Simulation summary

Ga$_{2}$Au$_{4}$La$_{3}$ in C2/m
functional: r2SCAN
unscreened plasma energy of free electrons: 3.59 eV
least unscreened plasma energy over polarisations: 3.27 eV
lowest plasmon: 12.35 eV
plasmonic quality −ε1/ε2 at 633 nm: 0.47
sunlight absorbed by an opaque piece: 40 %
daylight through a 10 nm film: 34 %

CoTiZr in P2$_{1}$/m
functional: r2SCAN
unscreened plasma energy of free electrons: 2.34 eV
least unscreened plasma energy over polarisations: 1.83 eV
lowest plasmon: 16.23 eV
sunlight absorbed by an opaque piece: 41 %
daylight through a 10 nm film: 21 %
width of hyperbolic range: 0.00 eV

MoPt5Zn4 in P4/mmm
functional: r2SCAN
unscreened plasma energy of free electrons: 5.75 eV
least unscreened plasma energy over polarisations: 5.04 eV
plasmonic quality −ε1/ε2 at 633 nm: 0.45
sunlight absorbed by an opaque piece: 34 %
daylight through a 10 nm film: 24 %
width of hyperbolic range: 0.00 eV

RuMnLaC$_{2}$ in I-4m2
functional: r2SCAN
unscreened plasma energy of free electrons: 3.61 eV
least unscreened plasma energy over polarisations: 2.75 eV
lowest plasmon: 11.92 eV
sunlight absorbed by an opaque piece: 48 %
daylight through a 10 nm film: 25 %
width of hyperbolic range: 0.00 eV

Zn$_{3}$Pd$_{2}$NiZr$_{3}$ in P-62m
functional: r2SCAN
unscreened plasma energy of free electrons: 3.48 eV
least unscreened plasma energy over polarisations: 2.88 eV
lowest plasmon: 14.19 eV
plasmonic quality −ε1/ε2 at 633 nm: 0.09
sunlight absorbed by an opaque piece: 40 %
daylight through a 10 nm film: 20 %

Mn$_{3}$Ta$_{2}$Zr in P4/mmm
functional: r2SCAN
unscreened plasma energy of free electrons: 4.67 eV
least unscreened plasma energy over polarisations: 4.25 eV
lowest plasmon: 20.66 eV
sunlight absorbed by an opaque piece: 44 %
daylight through a 10 nm film: 12 %
width of hyperbolic range: 0.00 eV

YbAgSn in P-6m2
functional: r2SCAN
unscreened plasma energy of free electrons: 2.03 eV
least unscreened plasma energy over polarisations: 1.73 eV
lowest plasmon: 12.90 eV
sunlight absorbed by an opaque piece: 46 %
daylight through a 10 nm film: 19 %
width of hyperbolic range: 0.00 eV

Mg$_{3}$Sc$_{2}$ in R-3m
functional: r2SCAN
unscreened plasma energy of free electrons: 3.43 eV
lowest plasmon: 11.71 eV
plasmonic quality −ε1/ε2 at 633 nm: 0.86
sunlight absorbed by an opaque piece: 30 %
daylight through a 10 nm film: 28 %
width of hyperbolic range: 0.00 eV

Y2Fe5C4 in Fmmm
functional: r2SCAN
unscreened plasma energy of free electrons: 2.64 eV
least unscreened plasma energy over polarisations: 2.31 eV
lowest plasmon: 13.15 eV
sunlight absorbed by an opaque piece: 49 %
daylight through a 10 nm film: 23 %
width of hyperbolic range: 0.00 eV

Th2Ga2Te in R-3m
functional: r2SCAN+rVV10
unscreened plasma energy of free electrons: 3.19 eV
least unscreened plasma energy over polarisations: 2.15 eV
lowest plasmon: 14.84 eV
sunlight absorbed by an opaque piece: 49 %
daylight through a 10 nm film: 31 %
width of hyperbolic range: 0.00 eV

ZnAu$_{2}$Ag$_{8}$ in C2/m
functional: r2SCAN
unscreened plasma energy of free electrons: 7.78 eV
least unscreened plasma energy over polarisations: 7.57 eV
plasmonic quality −ε1/ε2 at 633 nm: 7.6
sunlight absorbed by an opaque piece: 11 %
daylight through a 10 nm film: 56 %
width of hyperbolic range: 0.00 eV

Hf3Zn2Al4 in C2/m
functional: r2SCAN
unscreened plasma energy of free electrons: 4.07 eV
least unscreened plasma energy over polarisations: 2.60 eV
lowest plasmon: 16.49 eV
sunlight absorbed by an opaque piece: 47 %
daylight through a 10 nm film: 26 %
width of hyperbolic range: 0.00 eV